DFT results

[r2SCAN+rVV10] bismuth (0001) bonded to yttrium fluoride (010) (β-YF3 type) (remark: this method failed a lab check: a work of adhesion's change between two substrates): W_sep = 0.21 J/m², min(W_sep, 2γ_metal) = 0.21 J/m², wetting angle = 110 °